{"compound": "MgZnHg2SeTe3", "space_group": "Amm2", "method": "PET-OMat-S (machine-learned potential)", "unit cell volume (32 atoms) [Å³]": 1040, "volume per atom [Å³]": 32.49}
{"compound": "C12S2Cl10", "space_group": "C2/c", "method": "r²SCAN+rVV10", "unit cell volume [Å³]": 1710, "number of atoms in the cell": 96}
{"compound": "NaY2Au4", "space_group": "I4/mmm", "method": "r²SCAN", "unit cell volume (14 atoms) [Å³]": 310.5}
{"compound": "Hg3Zn2S2Te3", "space_group": "Imm2", "method": "AM05", "unit-cell volume [Å³]": 563.7, "number of atoms in the cell": 20}
{"compound": "Cd4GeTe6", "space_group": "Cc", "method": "HSE06+D3", "cell volume [Å³]": 1366, "number of atoms in the cell": 44, "volume per atom [Å³]": 31.05}
{"compound": "Mo2Re2S7Se", "space_group": "P3m1", "method": "HSE06+D3(BJ)", "volume of the unit cell [Å³]": 202.6, "number of formula units Z": 1}
{"compound": "BaHgAsH", "space_group": "P4/nmm", "method": "LDA", "unit-cell volume [Å³]": 165.3, "number of atoms in the cell": 8}
{"compound": "Pb2Si", "space_group": "Imm2", "method": "r²SCAN", "conventional cell volume [Å³]": 402.6, "number of atoms in the cell": 12, "volume per atom [Å³]": 33.55}
{"compound": "Ca2Bi", "space_group": "I4/mmm", "method": "r²SCAN+rVV10", "conventional cell volume [Å³]": 391.0, "number of atoms in the cell": 12}
{"compound": "ZrTaC2", "space_group": "P4/nmm", "method": "r²SCAN", "unit cell volume (Z = 2) [Å³]": 96.08}
{"compound": "InGa4AlP6", "space_group": "R3", "method": "MACE-MPA-0 (machine-learned potential)", "unit-cell volume (hexagonal axes, 36 atoms) [Å³]": 787.5}
{"compound": "HfSi3O8", "space_group": "P-4", "method": "MACE-MPA-0 (machine-learned potential)", "volume of the unit cell [Å³]": 214.8, "number of formula units Z": 1}
{"compound": "rock salt HfC", "space_group": "Fm-3m", "method": "HSEsol", "cell volume V (Z = 4) [Å³]": 98.08}
{"compound": "Ca2Mn3O8", "space_group": "C2/m", "method": "MACE-MPA-0 (machine-learned potential)", "volume of the conventional unit cell (Z = 2) [Å³]": 314.0}
{"compound": "TaW3", "space_group": "Pm-3m", "method": "PBEsol", "cell volume V [Å³]": 66.12, "number of formula units Z": 1}
{"compound": "chalcopyrite CdGeAs2", "space_group": "I-42d", "method": "PBEsol+D3", "unit-cell volume [Å³]": 389.1, "number of formula units Z": 4, "volume per atom [Å³]": 24.32}